First-principles data

Calculations on Ag$_4$Y$_5$Ca [#123] with DFT (r2SCAN) yield a colour parameter L* of 75, a redness (a*) of 4, a CIELAB b* of 12 and a chroma (C*$_{ab}$) of 13.
Calculations on a nickel dopant on a sodium site in antifluorite sodium sulfide with r²SCAN with HSE06 band edges yield a (2+/+) defect level above the top of the valence band of 0.17 eV, a (2+/+) defect level below the bottom of the conduction band of 3.36 eV, a (+/0) defect level above the top of the valence band of 1.84 eV, a (+/0) defect level below the bottom of the conduction band of 1.69 eV, a (0/-) defect level above the top of the valence band of 3.40 eV and a (0/-) defect level below the bottom of the conduction band of 0.13 eV.
Calculations on Ni$_{15}$Fe$_4$Mn [#123] with r²SCAN with spin–orbit coupling yield a magnetocrystalline anisotropy constant of -0.019 MJ/m³, an anisotropy energy E$_{ani}$ of -0.0013 meV per magnetic atom and a spin magnetization of 1.44 T.
Calculations on YCaS$_2$ [#123] with DFT (r2SCAN) yield a basal-plane ρ$_e$-ph at 300 K of 19.51 micro-ohm cm, a c-axis electron-phonon resistivity at 300 K of 16.15 micro-ohm cm, an electron-phonon coupling constant λ of 0.324 and an electronic MFP λ$_e$ (T = 300 K) of 10.24 nm.
With r²SCAN+rVV10, we obtain for a (10$\bar{1}$2)-oriented surface of Pd$_3$BiTe$_2$ [#194] a surface energy of 0.73 J m⁻².
With DFT (r2SCAN), we obtain for CuPd$_4$Fe [#65] a density of states at the Fermi level of 0.49 per eV per atom.
With DFT (r2SCAN), we obtain for ordered Pt$_3$In$_{0.75}$Ga$_{0.25}$ [#123] a DOS at the Fermi level (SOC included) of 0.70 per eV per atom.
Calculations on an aluminum dopant on a germanium site in cubic indium germanate (growth conditions most conducive to defect formation) with r²SCAN with HSE06 band edges (remark: further charges may be stable) yield a formation energy E$_f$ of the defect with charge +3 for a Fermi level at the top of the valence band of 1.42 eV, a formation energy E$_f$ of the defect with charge +2 for a Fermi level at the top of the valence band of 1.04 eV, a formation energy E$_f$ of the defect with charge +1 for a Fermi level at the top of the valence band of 0.97 eV, a formation energy E$_f$ of the defect with charge 0 for a Fermi level at the top of the valence band of 1.81 eV and a formation energy E$_f$ of the defect with charge -1 for a Fermi level at the top of the valence band of 2.76 eV.
Calculations on SnPb$_2$SSe$_2$ [#164] (+2% equibiaxial strain in (10$\bar{1}$0), other strain components zero) with PET-MAD-S 1.6 (machine-learned potential) (remark: without LO-TO splitting) yield a highest optical phonon frequency at Γ of 183 cm^-1.
Calculations on a sulfur dopant on an oxygen site in magnesium selenate (MgSeO$_4$) [#63] (Wyckoff position 8f (0, 0.24, 0.04)) with r²SCAN with HSE06 band edges yield an emission linewidth at 300 K for electron capture by the +1 charge state of 0.59 eV.
With HISS, we obtain for Ru$_2$YGe$_2$ [#139] a computed bandgap of 0.00 eV.
With r²SCAN+U, we obtain for AuNiCuO$_4$ [#74] a Ni quadrupolar coupling magnitude of 22.5 MHz and a highest-frequency Ni NQR line of 11.3 MHz.
With r²SCAN shifted to the HSE06 gap, we obtain for ordered Rb$_{0.5}$K$_{1.5}$O [#115] a n$_∞$ of 1.72, a high-frequency dielectric constant ε$_∞$ of 2.95, a n(589 nm) of 1.78, an optical anisotropy Δn in the long-wavelength limit of 0.001, a birefringence at 589 nm of 0.002 and an Abbe number of 15.
With DFT (r2SCAN), we obtain for InRh$_2$Y [#225] an yttrium 4d density of states at the Fermi energy per eV per yttrium atom of 0.23, a rhodium 4d density of states at the Fermi energy per eV per rhodium atom of 0.20, an indium 5s density of states at the Fermi energy per eV per indium atom of 0.004 and an indium 5p density of states at the Fermi energy per eV per indium atom of 0.27.
Calculations on LaCuGe [P63/mmc] with DFT (r2SCAN) yield a colour parameter L* of 71, a redness (a*) of 4, a CIELAB b* of 2 and a chroma (C*$_{ab}$) of 5.
With DFT (r2SCAN), we obtain for Cu$_2$Y$_2$Si$_3$ [#63] a shear modulus of 79.8 GPa, a modulus of elasticity in tension of 194 GPa, a Poisson's ratio (μ) of 0.21, a mass density of 5.38 g/cm^3, an inverse volume compressibility of 113 GPa and a Ranganathan–Ostoja-Starzewski anisotropy index of 0.10.
Calculations on Sr5Bi3 [P63/mcm] with r²SCAN+rVV10 yield a one-dimensional rms displacement of Sr atoms at 298 K of 0.131 Å and a one-dimensional rms displacement of Bi atoms at 298 K of 0.110 Å.
Calculations on electrons in Sb2Te2Se [R3m] with HSE06 with spin–orbit coupling yield a Seebeck coefficient (1e+18 cm⁻³ doping, 600 K) of -185 μV/K, a Seebeck coefficient (1e+19 cm⁻³ doping, 600 K) of -245 μV/K, a Seebeck coefficient (1e+20 cm⁻³ doping, 600 K) of -134 μV/K and a Seebeck coefficient (1e+21 cm⁻³ doping, 600 K) of -89 μV/K.
With r²SCAN with spin–orbit coupling, we obtain for GaCo$_2$Sc$_2$ [#71] an orbital magnetic moment of scandium with spins along the b axis of -0.003 μ_B and an orbital magnetic moment of cobalt with spins along the b axis of 0.042 μ_B.
Calculations on N$_2$H$_8$NaFeF$_6$ [#225] with r²SCAN+U yield a mass density of 2.45 g/cm^3.
Calculations on CuMgYP$_2$ [#156] with r²SCAN shifted to the HSE06 gap yield a computed absorption threshold measured from the band-gap energy of 1.37 eV, a direct absorption edge (α = 10 μm⁻¹) of 2.20 eV, a direct contribution to the absorption coefficient at 589 nm of 0.40 per μm and a theoretical maximum power conversion efficiency of a 0.5 μm thick solar cell from direct absorption of 5.1 %.
With DFT (r2SCAN), we obtain for olivine-type calcium orthogermanate a root-mean-square displacement of calcium atoms along a at 298 K of 0.088 Å, a u$_{rms}$(Ca) along b at 298 K of 0.080 Å, a root mean square atomic displacement (Ca, ∥ c, 298 K) of 0.081 Å, a root-mean-square displacement of germanium atoms along a at 298 K of 0.075 Å, a u$_{rms}$(Ge) along b at 298 K of 0.073 Å and a root mean square atomic displacement (Ge, ∥ c, 298 K) of 0.061 Å.
Calculations on iridium (Ir) [#194] with DFT (r2SCAN) yield a relative increase in electrical resistivity with temperature at 300 K of 0.36 % per K, a 77 K resistivity of 1.2 micro-ohm cm, a ρ$_{wire}$ (8 nm, 300 K, best of three axes) of 12 micro-ohm cm, an electronic mean free path λ at T = 300 K weighted by contribution to the current of 6.0 nm, a Drude lifetime τ$_D$ at T = 300 K of 7.8 fs and an electronic thermal conductivity from the Wiedemann–Franz law at 300 K of 92 W/m-K.
Calculations on SrSbF7 [P-1] with r²SCAN shifted to the HSE06 gap yield a n at 589 nm along the indicatrix axis 37° from the crystallographic c axis of 1.44, a refractive index at 589 nm in a direction 27° from the a axis of 1.45 and an index of refraction at 589 nm along a principal axis tilted 55° from b of 1.46.